Computed values

Q: What does DFT-LDA give for orthorhombic ZnSr3O4 (Amm2)?
A: The average electron effective mass is 0.38 m₀.

Task: estimate the r2SCAN+U+rVV10 result for monoclinic MnTl2Cl5 (Cm).
Answer: average electron effective mass 2.80 m₀